First-principles data

* tetragonal YPdAgSi₂ (space group #119): r2SCAN meta-GGA reflectance (450 nm) 41 %, reflectance (550 nm) 44 %, reflectance (633 nm) 51 %, reflectance (650 nm) 51 %
* tetragonal MgRu₂Sn₂ (space group #127): r2SCAN meta-GGA reflectance (450 nm) 37 %, reflectance (550 nm) 48 %, reflectance (633 nm) 50 %, reflectance (650 nm) 50 %
* Ag2MgInSe4 (space group I-4): r²SCAN+rVV10 reflectance (450 nm) 23 %, reflectance (550 nm) 15 %, reflectance (633 nm) 13 %, reflectance (650 nm) 12 %
* orthorhombic CaIr₂Zn₃ (space group #63): r2SCAN meta-GGA reflectance (450 nm) 43 %, reflectance (550 nm) 49 %, reflectance (633 nm) 53 %, reflectance (650 nm) 54 %
* Hf2PdPt (space group Amm2): r2SCAN meta-GGA reflectance (450 nm) 46 %, reflectance (550 nm) 51 %, reflectance (633 nm) 56 %, reflectance (650 nm) 57 %
* tetragonal SrEuTl₂ (space group #123): r2SCAN meta-GGA reflectance (450 nm) 62 %, reflectance (550 nm) 60 %, reflectance (633 nm) 62 %, reflectance (650 nm) 62 %
* Ca5Sn4 (space group C2/m): r2SCAN meta-GGA reflectance (450 nm) 51 %, reflectance (550 nm) 50 %, reflectance (633 nm) 48 %, reflectance (650 nm) 48 %
* hexagonal Ti₆PtTe₂ (space group #189): r2SCAN meta-GGA reflectance (450 nm) 51 %, reflectance (550 nm) 54 %, reflectance (633 nm) 59 %, reflectance (650 nm) 60 %
* MnPd3 (space group I4/mmm): r2SCAN meta-GGA reflectance (450 nm) 62 %, reflectance (550 nm) 60 %, reflectance (633 nm) 59 %, reflectance (650 nm) 59 %
* Ba2InGaN (space group P21/m): r²SCAN+rVV10 reflectance (450 nm) 34 %, reflectance (550 nm) 38 %, reflectance (633 nm) 35 %, reflectance (650 nm) 37 %
* rhombohedral Ba₃Pd₂Ag₇ (space group #166): r2SCAN meta-GGA reflectance (450 nm) 47 %, reflectance (550 nm) 51 %, reflectance (633 nm) 56 %, reflectance (650 nm) 57 %
* NiRhSi (space group Pnma): r2SCAN meta-GGA reflectance (450 nm) 42 %, reflectance (550 nm) 49 %, reflectance (633 nm) 52 %, reflectance (650 nm) 52 %
* orthorhombic Sc₃PdC₄ (space group #71): r2SCAN meta-GGA reflectance (450 nm) 34 %, reflectance (550 nm) 45 %, reflectance (633 nm) 47 %, reflectance (650 nm) 47 %
* monoclinic Sc₂Zr₃Ni₂ (space group #12): r2SCAN meta-GGA reflectance (450 nm) 53 %, reflectance (550 nm) 56 %, reflectance (633 nm) 58 %, reflectance (650 nm) 57 %
* TaRu3 (space group P63/mmc): r2SCAN meta-GGA reflectance (450 nm) 60 %, reflectance (550 nm) 61 %, reflectance (633 nm) 65 %, reflectance (650 nm) 65 %
* hexagonal LaRu₃Si₂ (space group #191): r2SCAN meta-GGA reflectance (450 nm) 49 %, reflectance (550 nm) 46 %, reflectance (633 nm) 49 %, reflectance (650 nm) 49 %
* monoclinic Ba₂Pd₂Au (space group #12): r2SCAN meta-GGA reflectance (450 nm) 41 %, reflectance (550 nm) 39 %, reflectance (633 nm) 41 %, reflectance (650 nm) 42 %
* orthorhombic Nb₂W₄Si₅ (space group #72): r2SCAN meta-GGA reflectance (450 nm) 47 %, reflectance (550 nm) 51 %, reflectance (633 nm) 52 %, reflectance (650 nm) 52 %
* tetragonal Zr₈Si (space group #139): r2SCAN meta-GGA reflectance (450 nm) 54 %, reflectance (550 nm) 57 %, reflectance (633 nm) 60 %, reflectance (650 nm) 62 %
* tetragonal Ag₆Al (space group #139): r2SCAN meta-GGA reflectance (450 nm) 70 %, reflectance (550 nm) 72 %, reflectance (633 nm) 74 %, reflectance (650 nm) 81 %
* tetragonal Sc₄RhPt₃ (space group #123): r2SCAN meta-GGA reflectance (450 nm) 23 %, reflectance (550 nm) 50 %, reflectance (633 nm) 65 %, reflectance (650 nm) 65 %
* tetragonal AgIn₄Ga (space group #140): r2SCAN meta-GGA reflectance (450 nm) 86 %, reflectance (550 nm) 85 %, reflectance (633 nm) 84 %, reflectance (650 nm) 85 %
* hexagonal YRu (space group #194): r2SCAN meta-GGA reflectance (450 nm) 57 %, reflectance (550 nm) 52 %, reflectance (633 nm) 53 %, reflectance (650 nm) 52 %
* MoGeAs (space group C2/m): r2SCAN meta-GGA reflectance (450 nm) 50 %, reflectance (550 nm) 48 %, reflectance (633 nm) 46 %, reflectance (650 nm) 45 %